First-principles data

1. In2 Mg1 S4 [#91]: HSEsol magnetic moment 0.00 μB/formula unit
2. Li2 Ni1 O4 Zr1 [#119]: DFT-r2SCAN magnetic moment 0.00 μB/formula unit
3. PaGeAs [I4/mmm]: DFT-r2SCAN magnetic moment 0.00 μB/formula unit
4. Ba4 O9 Rb2 Ti2 [#87]: DFT-r2SCAN magnetic moment 0.00 μB/formula unit
5. Hg1 In2 Se1 Te3 [#156]: r²SCAN+rVV10 magnetic moment 0.00 μB/formula unit
6. CsNaBe2F6 [P21]: DFT-r2SCAN magnetic moment 0.00 μB/formula unit
7. B2 Ni3 [#127]: DFT-r2SCAN magnetic moment 0.00 μB/formula unit
8. Ni1 Np1 S5 Sr2 [#36]: DFT-r2SCAN magnetic moment 0.00 μB/formula unit
9. Pu1 Zn2 [#227]: PBEsol+SOC (remark: other calculations of this phase find no net moment) magnetic moment 4.91 μB/formula unit
10. Ca1 Mn2 P2 [#164]: DFT-r2SCAN magnetic moment 0.00 μB/formula unit
11. Al3 H2 K1 O12 Si3 [#9]: DFT-r2SCAN magnetic moment 0.00 μB/formula unit
12. Te3 Th1 Y2 [#187]: r²SCAN+rVV10 magnetic moment 0.2 μB/formula unit
13. F4 V1 [#14]: r²SCAN+U+rVV10 magnetic moment 0.00 μB/formula unit
14. Ge1 N2 Na2 [#122]: HSEsol magnetic moment 0.00 μB/formula unit
15. inverse perovskite LiBaF₃: r²SCAN+rVV10 magnetic moment 0.00 μB/formula unit
16. AlSe [P63/mmc]: HSE06+D3 magnetic moment 0.00 μB/formula unit
17. Ni1 Pd1 [#221]: revPBE (remark: another spin order may be lower) magnetic moment 1.08 μB/formula unit
18. Al2 Ni3 Si1 [#164]: DFT-PBEsol magnetic moment 0.00 μB/formula unit
19. Cd3 O8 Sb2 [#88]: DFT-r2SCAN magnetic moment 0.00 μB/formula unit
20. Co7 Si1 [#229]: DFT-r2SCAN magnetic moment 12.84 μB/formula unit
21. LaHfN3 [Pmmn]: DFT-HSE06 magnetic moment 0.00 μB/formula unit
22. Ge2Si17 [Imma]: DFT-HSE06 magnetic moment 0.00 μB/formula unit
23. B1 Li1 S2 [#122]: DFT-r2SCAN magnetic moment 0.00 μB/formula unit
24. Na1 O4 Sc2 Ti2 [#164]: DFT-r2SCAN (remark: the magnetic order is undecided) magnetic moment 0.47 μB/formula unit
25. Pt1 Se6 V2 [#12]: r²SCAN+D3(BJ) (remark: other calculations of this phase find no net moment) magnetic moment 2.27 μB/formula unit
26. Ag1 Hf2 N1 Ti1 [#123]: DFT-r2SCAN magnetic moment 0.00 μB/formula unit
27. Mn1 W1 [#65]: DFT-r2SCAN (remark: another spin order may be lower) magnetic moment 1.64 μB/formula unit
28. Cu11 Ga1 O16 Rb1 Sr3 [#8]: DFT-HSE06 magnetic moment 1.00 μB/formula unit
29. Al1 Bi2 O12 Sc1 Sr4 [#2]: r²SCAN+rVV10 magnetic moment 0.00 μB/formula unit
30. Po1 Tb1 [#225]: r²SCAN+rVV10 (remark: 4f moments left out) magnetic moment 0.00 μB/formula unit
31. Ac1 As1 Sr1 Te1 [#160]: DFT-r2SCAN magnetic moment 0.00 μB/formula unit
32. O3 Ti2 [#63]: r²SCAN+rVV10 magnetic moment 0.00 μB/formula unit